First-principles data

We ran DFT (r2SCAN) on PtPd2NiGe4 in Pm and found that its shortest distance from Ge to its first shell of neighbours is 2.413 Å and its longest distance from Ge to its first shell of neighbours is 2.881 Å.